Simulation summary

Within DFT-HSE06, CaGe2O5 (space group Cmce) is found to have a calculated bandgap energy of 4.30 eV. Within DFT-HSE06, BiZn2K2As (space group P-6m2) is found to have a calculated bandgap energy of 0.00 eV. Within DFT-r2SCAN, Mg8Ni2Rh (space group C2/m) is found to have a calculated bandgap energy of 0.00 eV. Within HSE06+D3, MgAs2Br2 (space group R-3m) is found to have a calculated bandgap energy of 1.94 eV. Within DFT-HSE06, tungsten pentafluoride (space group C2/c) is found to have a calculated bandgap energy of 1.65 eV. C10H14CuN2O6Se (space group P-1) was studied in DFT-HSE06, where its calculated bandgap energy equals 3.44 eV. Within DFT-r2SCAN, AgRh2La2 (space group P4/mbm) is found to have a calculated bandgap energy of 0.00 eV. Zn17Dy2 (space group P6_3/mmc) was studied in DFT-r2SCAN (remark: 4f levels left out), where its calculated bandgap energy equals 0.00 eV.